Calculated properties

trigonal ScAlN2 in P3m1
functional: PET-MAD-S 1.6 (machine-learned potential)
volume of the conventional unit cell: 49.52 Å³
number of formula units Z: 1

Hf2TiRu4Al in Pmmm
functional: r2SCAN+SOC
volume of the conventional unit cell: 123.0 Å³
number of formula units Z: 1

monoclinic Ta3NbC4 in C2/m
functional: PET-OMAD-S (machine-learned potential)
volume of the conventional unit cell: 175.4 Å³
number of formula units Z: 2

InTe2 in P-3m1
functional: MS-B86bl
volume of the conventional unit cell: 90.13 Å³
number of formula units Z: 1

cubic Cs2PbF6 in Fm-3m
functional: r²SCAN
volume of the conventional unit cell (Z = 4): 790.2 Å³

2H-SiGe
functional: PBE
volume of the conventional unit cell: 88.30 Å³
number of formula units Z: 2

tetragonal ScPt6Al in P4/mmm
functional: BEEF-vdW
volume of the conventional unit cell: 126.3 Å³
number of atoms in the cell: 8

rhombohedral Sr2PtZn in R3m
functional: r²SCAN
volume of the conventional unit cell (hexagonal axes): 398.1 Å³
number of atoms in the cell: 12

cubic TiPd7 in Fm-3m
functional: GFN1-xTB (tight binding)
volume of the conventional unit cell: 495.8 Å³
number of formula units Z: 4

delta′-dititanium nitride
functional: PET-OMAD-S (machine-learned potential)
volume of the conventional unit cell (12 atoms): 147.9 Å³

tetragonal Li2TlZn4AlS8 in P-42m
functional: r2SCAN+rVV10
volume of the conventional unit cell: 323.7 Å³
number of formula units Z: 1

hexagonal NbRhSb in P6_3mc
functional: PBE
volume of the conventional unit cell: 233.8 Å³
number of formula units Z: 4
volume per atom: 19.48 Å³

Ca2GeO4 in Fddd
functional: r2SCAN+D3(BJ)
volume of the conventional unit cell: 771.4 Å³
number of atoms in the cell: 56

trigonal TlPmGeBr6 in P312
functional: r2SCAN+rVV10
volume of the conventional unit cell: 318.8 Å³
number of atoms in the cell: 9
volume per atom: 35.42 Å³

monoclinic Cd4Zn6TeS3Se6 in Pm
functional: Stillinger-Weber (force field)
volume of the conventional unit cell: 487.9 Å³
number of formula units Z: 1

Bi3AlO6 in Imm2
functional: SevenNet-0 (machine-learned potential)
volume of the conventional unit cell (20 atoms): 296.7 Å³
volume per atom: 14.84 Å³

RbB2F7 in P1
functional: r2SCAN+rVV10
volume of the conventional unit cell (10 atoms): 140.2 Å³

In in I4/mmm
functional: PBEsol
volume of the conventional unit cell (2 atoms): 51.29 Å³

orthorhombic LaRu2Ge2N in Fmmm
functional: BEEF-vdW
volume of the conventional unit cell: 429.6 Å³
number of formula units Z: 4

tetragonal MgTl2CdF6 in P4/mmm
functional: PBEsol
volume of the conventional unit cell: 153.3 Å³
number of formula units Z: 1

tetragonal MgIn2SiN4 in I-42m
functional: PBEsol
volume of the conventional unit cell: 206.5 Å³
number of atoms in the cell: 16

Na2Cl3 in R-3c
functional: LDA
volume of the conventional unit cell (hexagonal axes): 647.4 Å³
number of atoms in the cell: 30

tetragonal AlNb2O6 in P4_2/mnm
functional: r²SCAN
volume of the conventional unit cell (18 atoms): 193.0 Å³

hexagonal LaMn6As4 in P-6m2
functional: r²SCAN
volume of the conventional unit cell: 192.8 Å³
number of formula units Z: 1
volume per atom: 17.53 Å³